Computed values

## Mo2RuB2 [Pnnm], dilute Al solute
r²SCAN results
remark: it replaces Ru; with a chemical potential of 0.0 eV for the replaced atom
heat of solution from its element: -0.32 eV

## trigonal Hf3S2Te4 [P3m1, No. 156], I replacing Te (I_Te) (site 1 of 4), 1 of 16 replaced
HSE06+D3(BJ) results
substitution energy: -0.46 eV

## monoclinic BaAlBO4 [Cm, No. 8]
r²SCAN results
strongest infrared line: 911 cm-1
strongest infrared line's intensity: 1305 km/mol
total infrared intensity: 5610 km/mol
highest polar longitudinal frequency: 1058 cm-1

## tetragonal Y2FeGa8 [P4/mmm, No. 123], (100) surface, outermost layer Y2FeGa3, subsurface 5 Ga
r²SCAN results
work function: 3.53 eV

## cubic Laves phase GdAl2
r²SCAN results
formation energy: -0.57 eV/atom

## tetragonal AgAl3As2Te2 [P-4m2, No. 115]
r2SCAN and r2SCAN+rVV10 results
static dielectric constant: 9.8

## MgRuO4 [Pnc2]
HSE results
remark: doubtful: it relaxed to a cell whose proportions differ from the given one's by over 8%
calculated band gap: 0.88 eV

## Sc2GaAl [P4/mmm]
r²SCAN results
permittivity at 633 nm (ε1): -0.97
permittivity at 633 nm (ε2): 29

## monoclinic ThTe2Br2 [C2/m, No. 12]
r2SCAN+rVV10 results
volume: 35.3 Å³/atom

## monoclinic AgMnH2Cl8 [C2/m, No. 12]
HSE results
sizes of the largest moments within atomic spheres (Mn): 3.14 μB
sizes of the largest moments within atomic spheres (Ag): 0.41 μB
sizes of the largest moments within atomic spheres (Cl): 0.17 μB

## monoclinic RuPS [P21/c, No. 14], H in an interstitial position (H_i)
r2SCAN with HSE06 band edges results
zero phonon line (hole capture at charge 0): 1.06 eV
relaxation energy (hole capture at charge 0): 0.32 eV
emission peak if radiative (hole capture at charge 0): 0.75 eV
emission width at 300 K (hole capture at charge 0): 0.36 eV

## B2 TaMo
r²SCAN results
mean Bader basin volume (Ta): 15.5 Å³
mean Bader basin volume (Mo): 17.8 Å³